monoclinic CuAuSb₄ [P2₁/c] was studied in r2SCAN, where its electrons per atom (filled shells, Sb 5p) equals 3.3 and its band centre from the Fermi level (filled shells, Sb 5p) equals -3.20 eV.

monoclinic C₁₆H₁₂CoN₂O₄ [Cc] was studied in r2SCAN+rVV10, where its electrons per atom (filled shells, C 2p) equals 2.5, its band centre from the valence band top (filled shells, C 2p) equals -5.64 eV, its electrons per atom (filled shells, O 2p) equals 4.7 and its band centre from the valence band top (filled shells, O 2p) equals -3.82 eV.